DFT results

r2SCAN+rVV10 run on Sr2CuAuSb2 (P-6m2) finished: mean Bader basin volume (Sr) = 19.7 Å³, mean Bader basin volume (Cu) = 20.9 Å³, mean Bader basin volume (Au) = 29.1 Å³, mean Bader basin volume (Sb) = 35.8 Å³
r2SCAN+rVV10 run on Na3Ca2EuBiSb2 (Amm2) finished: mean Bader basin volume (Na) = 9.9 Å³, mean Bader basin volume (Ca) = 17.2 Å³, mean Bader basin volume (Eu) = 25.2 Å³, mean Bader basin volume (Bi) = 62.2 Å³, mean Bader basin volume (Sb) = 56.8 Å³